Computed values

compound	space group	theory	result	experiment
Sc2AuGa	P4/mmm	DFT (r2SCAN)	energy above the ground-state hull 28 meV atom⁻¹; cohesive energy 4.32 eV atom⁻¹; D(E_F) 0.66 per eV per atom; γ_band 6.20 mJ/(mol K²); mass density 7.72 g/cm³; energy of formation including the spin-orbit interaction -0.760 eV atom⁻¹	-
In4Ti5Hf	#123	DFT (r2SCAN)	energy above the ground-state hull 35 meV atom⁻¹; cohesive energy 4.14 eV atom⁻¹; D(E_F) 0.46 per eV per atom; γ_band 11.0 mJ/(mol K²); mass density 7.49 g/cm³; energy of formation including the spin-orbit interaction -0.210 eV atom⁻¹	-
Ni3P	#82	DFT (r2SCAN)	energy above the ground-state hull 0.0 meV atom⁻¹; cohesive energy 4.77 eV atom⁻¹; D(E_F) 0.54 per eV per atom; γ_band 5.04 mJ/(mol K²); mass density 8.08 g/cm³	Sommerfeld coefficient 5.76 mJ/(mol K²) (single crystal), density 7.66 g/cm³ (X-ray)
Ni2YLa	#26	DFT (r2SCAN)	energy above the ground-state hull 21 meV atom⁻¹; cohesive energy 4.64 eV atom⁻¹; D(E_F) 0.66 per eV per atom; γ_band 6.20 mJ/(mol K²); mass density 6.75 g/cm³	-
MoNbTa2S8	#25	r²SCAN+rVV10	energy above the ground-state hull 9 meV atom⁻¹; cohesive energy 5.66 eV atom⁻¹; D(E_F) 0.22 per eV per atom; γ_band 6.2 mJ/(mol K²); mass density 5.77 g/cm³; energy of formation including the spin-orbit interaction -1.148 eV atom⁻¹	-
Zn7Ni4Mn	#2	DFT (r2SCAN)	energy above the ground-state hull 99 meV atom⁻¹; cohesive energy 2.81 eV atom⁻¹; D(E_F) 0.46 per eV per atom; γ_band 13.2 mJ/(mol K²); mass density 8.34 g/cm³	-
IrCuZn2	P4/mmm	DFT (r2SCAN)	energy above the ground-state hull 0.0 meV atom⁻¹; cohesive energy 3.72 eV atom⁻¹; D(E_F) 0.25 per eV per atom; γ_band 2.36 mJ/(mol K²); mass density 12.32 g/cm³; energy of formation including the spin-orbit interaction -0.222 eV atom⁻¹	-
Fe2Yb2O7	#227	r²SCAN+U	energy above the ground-state hull 16 meV atom⁻¹; D(E_F) 0.17 per eV per atom; γ_band 4.4 mJ/(mol K²); mass density 7.74 g/cm³; energy of formation including the spin-orbit interaction -2.412 eV atom⁻¹	-
UYPb2O8	#65	DFT (r2SCAN)	energy above the ground-state hull 94 meV atom⁻¹; cohesive energy 5.50 eV atom⁻¹; D(E_F) 0.18 per eV per atom; γ_band 5.0 mJ/(mol K²); mass density 8.00 g/cm³; energy of formation including the spin-orbit interaction -2.314 eV atom⁻¹	-
Ag2CoSc3	#65	DFT (r2SCAN)	energy above the ground-state hull 29 meV atom⁻¹; cohesive energy 4.03 eV atom⁻¹; D(E_F) 0.64 per eV per atom; γ_band 9.12 mJ/(mol K²); mass density 6.11 g/cm³	-
CuZr4O2	#63	DFT (r2SCAN)	energy above the ground-state hull 52 meV atom⁻¹; cohesive energy 6.31 eV atom⁻¹; D(E_F) 0.45 per eV per atom; γ_band 7.35 mJ/(mol K²); mass density 7.21 g/cm³	-
Au8Pd4Ba	#139	DFT (r2SCAN)	energy above the ground-state hull 31 meV atom⁻¹; cohesive energy 3.80 eV atom⁻¹; D(E_F) 0.35 per eV per atom; γ_band 10.7 mJ/(mol K²); mass density 14.6 g/cm³; energy of formation including the spin-orbit interaction -0.272 eV atom⁻¹	-
Co2CrTe6	R3	DFT (r2SCAN)	energy above the ground-state hull 140 meV atom⁻¹; cohesive energy 3.05 eV atom⁻¹; D(E_F) 0.62 per eV per atom; γ_band 13.23 mJ/(mol K²); mass density 7.40 g/cm³; energy of formation including the spin-orbit interaction -0.101 eV atom⁻¹	-
SnIr4Sc3	#166	DFT (r2SCAN)	energy above the ground-state hull 48 meV atom⁻¹; cohesive energy 6.38 eV atom⁻¹; D(E_F) 0.29 per eV per atom; γ_band 5.36 mJ/(mol K²); mass density 12.74 g/cm³; energy of formation including the spin-orbit interaction -0.873 eV atom⁻¹	-
CsCl-type CoSc	-	DFT (r2SCAN)	energy above the ground-state hull 0.0 meV atom⁻¹; cohesive energy 4.67 eV atom⁻¹; D(E_F) 0.29 per eV per atom; γ_band 1.34 mJ/(mol K²); mass density 5.58 g/cm³	Sommerfeld coefficient 2.96 mJ/(mol K²) (CsCl type)
Ga4PtSr2Ge3	#115	DFT (r2SCAN)	energy above the ground-state hull 87 meV atom⁻¹; cohesive energy 3.72 eV atom⁻¹; D(E_F) 0.26 per eV per atom; γ_band 6.1 mJ/(mol K²); mass density 6.81 g/cm³; energy of formation including the spin-orbit interaction -0.485 eV atom⁻¹	-